rhombohedral Mo3N2 in R-3m by rev-vdW-DF2 -> cell volume V (hexagonal axes, Z = 3) 168.2 Å³
hexagonal Ta4Cr3 in P6/mmm by PBEsol -> cell volume V 105.4 Å³, number of formula units Z 1
Ti2NiC in Cmcm by r2SCAN -> cell volume V 193.6 Å³, number of formula units Z 4
MgSc2Ga in Fm-3m by SevenNet-l3i5 (machine-learned potential) -> cell volume V 330.7 Å³, number of atoms in the cell 16